{"compound": "BiRhSr2N", "space_group": "P4/mmm, tetragonal", "method": "r2SCAN+rVV10", "orbital-resolved DOS at EF for Sr 4d (eV⁻¹ per Sr atom)": 0.22, "orbital-resolved DOS at EF for Rh 4d (eV⁻¹ per Rh atom)": 0.59, "orbital-resolved DOS at EF for Bi 6s (eV⁻¹ per Bi atom)": 0.037, "orbital-resolved DOS at EF for Bi 6p (eV⁻¹ per Bi atom)": 1.01, "orbital-resolved DOS at EF for N 2p (eV⁻¹ per N atom)": 0.24}